{"formula": "Mg5Sn3Se8", "sg": "R-3m", "xc": "r2SCAN+rVV10", "direction-averaged hole mass mh (harmonic mean) [m_0]": 0.550}
{"formula": "cubic GaScBr6", "sg": "Fm-3m", "case": "cell parameters taken from YGaBr6", "xc": "PBEsol", "remark": "doubtful: the gap is so narrow that the bands may be inverted", "direction-averaged hole mass mh (harmonic mean) [m_0]": 1.113}
{"formula": "trigonal TiCaSeO6", "sg": "P312", "xc": "r2SCAN", "remark": "doubtful", "direction-averaged hole mass mh (harmonic mean) [m_0]": 5.440}
{"formula": "tetragonal Mg4RbSb3", "sg": "P4/mmm", "case": "under uniaxial strain of +1% in the [001] direction", "xc": "PBEsol", "direction-averaged hole mass mh (harmonic mean) [m_0]": 0.534, "elastic strain energy [meV per atom]": 0.283, "applied uniaxial stress (σ > 0 for tension) [GPa]": 0.296}
{"formula": "tetragonal SnSi4C5", "sg": "I-4", "xc": "PBEsol", "direction-averaged hole mass mh (harmonic mean) [m_0]": 0.478, "Voigt–Reuss–Hill shear modulus [GPa]": 159.6, "Young's modulus E in the Hill approximation [GPa]": 379.2, "elastic stiffness constant C11 [GPa]": 382.7, "elastic stiffness constant C12 [GPa]": 93.96}
{"formula": "monoclinic C6H4Br2O2S", "sg": "Pc", "case": "biaxial ε∥ = +2%, (001) plane", "xc": "rVV10", "remark": "doubtful", "direction-averaged hole mass mh (harmonic mean) [m_0]": 4.007}
{"formula": "rhombohedral GeBi2Te4", "sg": "R-3m", "case": "biaxial ε∥ = +1%, (10-10) plane", "xc": "rVV10", "direction-averaged hole mass mh (harmonic mean) [m_0]": 0.127, "elastic strain energy [meV per atom]": 1.251, "⟨σ∥⟩ (tension positive) [GPa]": 0.594}
{"formula": "normal spinel magnesium orthostannate", "xc": "mTASK", "direction-averaged hole mass mh (harmonic mean) [m_0]": 0.947}
{"formula": "monoclinic In2Lu2SeS5", "sg": "Cm", "xc": "optPBE-vdW", "direction-averaged hole mass mh (harmonic mean) [m_0]": 0.567}
{"formula": "orthorhombic ScHSSe", "sg": "Cmc21", "xc": "r2SCAN+rVV10", "direction-averaged hole mass mh (harmonic mean) [m_0]": 0.511}
{"formula": "trigonal InWO4", "sg": "P-3m1", "case": "biaxial ε∥ = -1%, (10-10) plane", "xc": "PBEsol", "remark": "doubtful", "direction-averaged hole mass mh (harmonic mean) [m_0]": 2.465}
{"formula": "CaNa2I4", "sg": "C2/m", "xc": "WC", "remark": "doubtful", "direction-averaged hole mass mh (harmonic mean) [m_0]": 0.952}
{"formula": "monoclinic WMoZrO8", "sg": "Cm", "case": "at p = 6 GPa", "xc": "MGGAC", "direction-averaged hole mass mh (harmonic mean) [m_0]": 1.854}
{"formula": "tetragonal CaSiN2 (calcium silicon nitride)", "sg": "I-42d", "xc": "PBEsol", "direction-averaged hole mass mh (harmonic mean) [m_0]": 1.272, "Voigt–Reuss–Hill shear modulus [GPa]": 78.11, "Young's modulus E in the Hill approximation [GPa]": 198.2, "elastic stiffness constant C11 [GPa]": 346.7, "elastic stiffness constant C12 [GPa]": 72.18}
{"formula": "dimorphite (As4S3)", "sg": "Pnma", "case": "+1% biaxial strain in the (001) plane", "xc": "rev-vdW-DF2", "direction-averaged hole mass mh (harmonic mean) [m_0]": 1.178, "elastic strain energy [meV per atom]": 0.204, "⟨σ∥⟩ (tension positive) [GPa]": 0.153}
{"formula": "tetragonal GaInSe2", "sg": "P42/m", "xc": "LDA", "direction-averaged hole mass mh (harmonic mean) [m_0]": 0.656, "median optical transition energy E_med [eV]": 3.472}
{"formula": "trigonal IrLiCs2Br6", "sg": "P-3m1", "xc": "r2SCAN", "remark": "doubtful", "direction-averaged hole mass mh (harmonic mean) [m_0]": 2.364}
{"formula": "orthorhombic B6AlPSb6", "sg": "Imm2", "xc": "r2SCAN", "direction-averaged hole mass mh (harmonic mean) [m_0]": 0.200}
{"formula": "triclinic C8H8N18O8", "sg": "P-1", "case": "biaxial ε∥ = -1%, (001) plane", "xc": "rVV10", "direction-averaged hole mass mh (harmonic mean) [m_0]": 4.991, "elastic strain energy [meV per atom]": 0.264, "⟨σ∥⟩ (tension positive) [GPa]": -0.407}
{"formula": "rhombohedral Rh3CoP4S4", "sg": "R3", "xc": "PBEsol", "direction-averaged hole mass mh (harmonic mean) [m_0]": 0.463}
{"formula": "triclinic Pd3P2O8", "sg": "P-1", "xc": "PBEsol", "direction-averaged hole mass mh (harmonic mean) [m_0]": 2.918, "Voigt–Reuss–Hill shear modulus [GPa]": 28.33, "Young's modulus E in the Hill approximation [GPa]": 72.06, "polycrystalline Poisson's ratio ν (Hill average)": 0.272, "longitudinal sound velocity vl (polycrystalline) [km/s]": 4.386}
{"formula": "Li2ZnCdIn2Se6", "sg": "P1", "xc": "PBEsol", "direction-averaged hole mass mh (harmonic mean) [m_0]": 0.387, "Voigt–Reuss–Hill shear modulus [GPa]": 15.27, "Young's modulus E in the Hill approximation [GPa]": 40.50, "max. Γ phonon freq. (computed cell) [cm⁻¹]": 395.1, "mixing enthalpy with respect to Cm LiCdInSe3 and Cm LiZnInSe3 [meV per atom]": 0.988, "polycrystalline Poisson's ratio ν (Hill average)": 0.326}
{"formula": "rhombohedral Mg3Be2Se2Te3", "sg": "R3m", "case": "biaxial ε∥ = -2%, (0001) plane", "xc": "SCAN+rVV10", "direction-averaged hole mass mh (harmonic mean) [m_0]": 0.463, "elastic strain energy [meV per atom]": 6.232, "⟨σ∥⟩ (tension positive) [GPa]": -1.952}
{"formula": "orthorhombic InSc2F7", "sg": "Cmmm", "xc": "PBEsol", "direction-averaged hole mass mh (harmonic mean) [m_0]": 2.961, "Voigt–Reuss–Hill shear modulus [GPa]": 35.46, "Young's modulus E in the Hill approximation [GPa]": 93.16, "polycrystalline Poisson's ratio ν (Hill average)": 0.314, "longitudinal sound velocity vl (polycrystalline) [km/s]": 5.740, "transverse wave speed cT in a polycrystalline solid [km/s]": 2.992}
{"formula": "orthorhombic AuSrP", "sg": "Cmc21", "xc": "r2SCAN", "direction-averaged hole mass mh (harmonic mean) [m_0]": 0.145, "Voigt–Reuss–Hill shear modulus [GPa]": 22.51, "Young's modulus E in the Hill approximation [GPa]": 57.92, "polycrystalline Poisson's ratio ν (Hill average)": 0.287, "longitudinal sound velocity vl (polycrystalline) [km/s]": 3.282}
{"formula": "CaSnC2O6", "sg": "R-3", "case": "+1.5% biaxial strain in the (0001) plane", "xc": "LDA", "direction-averaged hole mass mh (harmonic mean) [m_0]": 2.198, "elastic strain energy [meV per atom]": 1.844, "⟨σ∥⟩ (tension positive) [GPa]": 1.586}
{"formula": "Cd5ZnS4Se2", "sg": "Cm", "xc": "r2SCAN", "direction-averaged hole mass mh (harmonic mean) [m_0]": 0.383}
{"formula": "CuAg2NbS3Te", "sg": "Cc", "xc": "r2SCAN", "direction-averaged hole mass mh (harmonic mean) [m_0]": 0.702, "energy relative to the Cm ordering with 67% unlike pairs [meV per atom]": 12.39}
{"formula": "Ba2Ca2As2O", "sg": "I4/mmm", "xc": "r2SCAN+rVV10", "direction-averaged hole mass mh (harmonic mean) [m_0]": 0.294}
{"formula": "W2SeSTe2", "sg": "Pm", "xc": "optB88-vdW", "direction-averaged hole mass mh (harmonic mean) [m_0]": 0.793, "mixing enthalpy with respect to R3m WSTe and R3m WSeTe [meV per atom]": -3.071}
{"formula": "orthorhombic AgCNS", "sg": "Pnnm", "case": "+1% biaxial strain in the (001) plane", "xc": "r2SCAN", "direction-averaged hole mass mh (harmonic mean) [m_0]": 0.907, "elastic strain energy [meV per atom]": 0.288, "⟨σ∥⟩ (tension positive) [GPa]": 0.363}
{"formula": "rhombohedral Cd3HgS2Se2", "sg": "R3m", "xc": "TASK", "direction-averaged hole mass mh (harmonic mean) [m_0]": 0.307}